DFT results

1. Al2Zn2Cu5 (#12): r²SCAN real part of the dielectric function at 633 nm -8.2, ε2 at 633 nm 18
2. rock-salt ytterbium monoxide: r²SCAN real part of the dielectric function at 633 nm 0.09, ε2 at 633 nm 6.5
3. YAsS (#139): r²SCAN real part of the dielectric function at 633 nm -1.7, ε2 at 633 nm 3.8
4. Mg8Au (I4/mmm): r²SCAN real part of the dielectric function at 633 nm -32, ε2 at 633 nm 16
5. CmIr2 (#227): r²SCAN real part of the dielectric function at 633 nm -10, ε2 at 633 nm 39
6. CoYC2 (#38): r²SCAN real part of the dielectric function at 633 nm 5.1, ε2 at 633 nm 12
7. Hf3Ir2Zn (P4/mmm): r²SCAN real part of the dielectric function at 633 nm -3.6, ε2 at 633 nm 20
8. Ga2PdSrGe (#63): r²SCAN real part of the dielectric function at 633 nm -0.92, ε2 at 633 nm 16